Within r2SCAN+rVV10, CuZn(110) bonded to thortveitite-structured Y2Si2O7(110) (remark: this method failed a lab check: a work of adhesion's change between two substrates) is found to have an interfacial cleavage energy of 0.82 J/m², a work of adhesion (limited to the metal's work of cohesion) of 0.82 J/m² and a Young's contact angle of 119 °.
InSe(0001) (P-6m2) with a Li2CeP2(0001) overlayer was studied in r2SCAN+rVV10, where its work of separation (WoS) equals 0.397 J/m², its shortest film–substrate distance equals 2.64 Å and its interface dipole barrier equals -0.754 eV.
Within r2SCAN+rVV10, BaSnO3(110) with a V3Sn(110) overlayer (remark: this method failed a lab check: work of separation) is found to have a work of separation (WoS) of 3.90 J/m².
Ni(001) bonded to Al2O3(100) (β-gallia type) was studied in r2SCAN+rVV10 (remark: this method failed a lab check: a work of adhesion's change between two substrates), where its interfacial cleavage energy equals 0.91 J/m², its work of adhesion (limited to the metal's work of cohesion) equals 0.91 J/m² and its Young's contact angle equals 134 °. In experiments on Ni on Al2O3, the work of adhesion is 0.518 J/m² (polycrystal, sintered at 1400 C in Ar).
Cu(001) bonded to wurtzite-structured ZnO(10−10) was studied in r2SCAN+rVV10 (remark: this method failed a lab check: a work of adhesion's change between two substrates), where its interfacial cleavage energy equals 1.72 J/m², its work of adhesion (limited to the metal's work of cohesion) equals 1.72 J/m² and its Young's contact angle equals 98.6 °.
Within r2SCAN+rVV10, Ba2SnO4(001) with a ZrSiO4(110) overlayer is found to have a work of separation (WoS) of 0.632 J/m², a shortest film–substrate distance of 1.86 Å and an interface dipole barrier of 3.05 eV.
SiC(110) (F-43m) with an orthorhombic BaTiO3(100) overlayer was studied in r2SCAN+rVV10, where its work of separation (WoS) equals 2.30 J/m², its shortest film–substrate distance equals 1.64 Å and its interface dipole barrier equals -1.26 eV.
cubic TaN(100) with a LiPb(10-11) overlayer was studied in r2SCAN+rVV10, where its work of separation (WoS) equals 1.12 J/m², its shortest film–substrate distance equals 2.00 Å and its ΔΦ (LiPb relative to TaN) equals -0.403 eV.
Within r2SCAN+rVV10, Fm-3m SrS(100) on Fdd2 Sr3As4(110) is found to have a work of separation (WoS) of 0.561 J/m², a shortest film–substrate distance of 2.98 Å and an interface dipole barrier of -0.416 eV.
Fd-3m MgRh2O4(100) on C2/c Li3TaO4(001) was studied in r2SCAN+rVV10, where its work of separation (WoS) equals 1.79 J/m², its shortest film–substrate distance equals 1.98 Å and its interface dipole barrier equals -0.0998 eV.
Within r2SCAN+rVV10, ZnWO4(110) with a Rb2TeCl6(110) overlayer is found to have a work of separation (WoS) of 0.492 J/m², a shortest film–substrate distance of 2.35 Å and an interface dipole barrier of -1.35 eV.
Ag3AsS3(11-20) with a hexagonal BN(0001) overlayer was studied in r2SCAN+rVV10, where its work of separation (WoS) equals 0.304 J/m², its shortest film–substrate distance equals 3.09 Å and its interface dipole barrier equals -0.441 eV.
CsAu(110) with a SrGa4(112) overlayer was studied in r2SCAN+rVV10 (remark: this method failed a lab check: work of separation), where its work of separation (WoS) equals 0.844 J/m².
SrCaGe(001) with a Bi2Se3O10(100) overlayer was studied in r2SCAN+rVV10, where its work of separation (WoS) equals 1.29 J/m², its shortest film–substrate distance equals 1.93 Å and its interface dipole barrier equals 2.95 eV.
Within r2SCAN+rVV10, AgGaTe2(101) with an InGaSb2(100) [zincblende (110)] overlayer is found to have a work of separation (WoS) of 0.553 J/m², a shortest film–substrate distance of 2.64 Å and an interface dipole barrier of -0.279 eV.
Within r2SCAN+rVV10, I-42d AgAlSe2(101) on F-43m AlP(100) is found to have a work of separation (WoS) of 0.97 J/m², a shortest film–substrate distance of 2.29 Å and an interface dipole barrier of -0.15 eV.
Tl2PtCl6(100) with an Ag2BaSnS4(001) overlayer was studied in r2SCAN+rVV10, where its work of separation (WoS) equals 0.333 J/m², its shortest film–substrate distance equals 3.22 Å and its interface dipole barrier equals 0.141 eV.
CuSbS2(100) with a Te(10-10) overlayer was studied in r2SCAN+rVV10, where its work of separation (WoS) equals 0.28 J/m², its shortest film–substrate distance equals 3.30 Å and its interface dipole barrier equals -0.29 eV.
Within r2SCAN+rVV10, RuGa2(111) with a Zr3GeO8(103) overlayer is found to have a work of separation (WoS) of 1.90 J/m², a shortest film–substrate distance of 1.90 Å and an interface dipole barrier of 0.278 eV.
Within r2SCAN+rVV10, CuGaS2(101) with a Ca3WO6(001) overlayer is found to have a work of separation (WoS) of 1.16 J/m², a shortest film–substrate distance of 1.81 Å and an interface dipole barrier of -2.77 eV.
Within r2SCAN+rVV10, HfO2(010) (Pbca) with an AlN(11-20) overlayer is found to have a work of separation (WoS) of 4.75 J/m², a shortest film–substrate distance of 1.76 Å and an interface dipole barrier of -0.91 eV.
Mo(110) bonded to FeB-structured ZrSi(210) was studied in r2SCAN+rVV10, where its interfacial cleavage energy equals 4.09 J/m², its work of adhesion (limited to the metal's work of cohesion) equals 4.09 J/m², its Young's contact angle equals 78 ° and its interlayer distance at the interface equals 1.95 Å.
Within r2SCAN+rVV10, P-3m1 SrMg2N2(0001) on I4122 CdAs2(100) is found to have a work of separation (WoS) of 0.76 J/m², a shortest film–substrate distance of 2.19 Å and an interface dipole barrier of -1.38 eV.
Within r2SCAN+rVV10, Pt2Si(112) with a TaC(100) overlayer is found to have a work of separation (WoS) of 2.03 J/m², a shortest film–substrate distance of 1.99 Å and a ΔΦ (TaC relative to Pt2Si) of -1.68 eV.
ScAlN2(010) [wurtzite (10-10)] with an InP(110) overlayer was studied in r2SCAN+rVV10, where its work of separation (WoS) equals 1.32 J/m², its shortest film–substrate distance equals 2.21 Å and its interface dipole barrier equals 2.27 eV.
ScAuSn(110) with a Pt2Si(112) overlayer was studied in r2SCAN+rVV10 (remark: this method failed a lab check: work of separation), where its work of separation (WoS) equals 2.65 J/m².
Fm-3m NaI(100) on P21/c La2SiO5(010) was studied in r2SCAN+rVV10, where its work of separation (WoS) equals 0.67 J/m², its shortest film–substrate distance equals 2.28 Å and its interface dipole barrier equals 0.99 eV.
Within r2SCAN+rVV10, Pm-3m TiRu(100) on Pnma YScO3(100) (remark: this method failed a lab check: work of separation) is found to have a work of separation (WoS) of 2.57 J/m².
CuAlSe2(110) with an AlP(110) overlayer, lattice match 2 was studied in r2SCAN+rVV10, where its interfacial separation energy per unit area equals 0.63 J/m², its shortest cross-interface distance d_min equals 2.24 Å and its interface dipole potential step equals 0.06 eV.
Within r2SCAN+rVV10, V2AlC(0001) with a MoSi2(110) overlayer is found to have a work of separation (WoS) of 5.10 J/m², a shortest film–substrate distance of 2.42 Å and a ΔΦ (MoSi2 relative to V2AlC) of -0.776 eV.
Within r2SCAN+rVV10, Pnma SrNbO3(010) on P63/mmc MoSe2(0001) (remark: this method failed a lab check: work of separation) is found to have a work of separation (WoS) of 1.04 J/m².
SnNb2O6(11-1) with an Au(111) overlayer, lattice match 2 was studied in r2SCAN+rVV10 (remark: this method failed a lab check: work of separation), where its work of separation (WoS) equals 0.600 J/m².